First-principles data

* TlO3Cl [R3m]: DFT (PBEsol) volume of the unit cell (hexagonal axes) 257.0 Å³, number of formula units Z 3, volume per atom 17.13 Å³
* Cs2NO8I [I-4m2]: DFT (PBE) volume of the unit cell (24 atoms) 530.0 Å³
* RhTeCl [C2/m]: SevenNet-l3i5+D3(BJ) (machine-learned potential) volume of the unit cell 269.5 Å³, number of formula units Z 4, volume per atom 22.46 Å³
* ilmenite-type sodium niobate: SevenNet-l3i5 (machine-learned potential) volume of the unit cell (hexagonal axes, Z = 6) 404.1 Å³
* Rb3SbTe4 [I-43m]: r2SCAN meta-GGA volume of the unit cell 694.7 Å³, number of formula units Z 2, volume per atom 43.42 Å³
* AgCu7 [P-6m2]: GFN1-xTB (tight binding) volume of the unit cell (Z = 1) 128.0 Å³
* MgTaAu2 [I4/mmm]: OFR2 volume of the unit cell (Z = 2) 137.8 Å³
* Fe3As [P6_3/mmc]: DFT (PBEsol) volume of the unit cell 91.49 Å³, number of formula units Z 2, volume per atom 11.44 Å³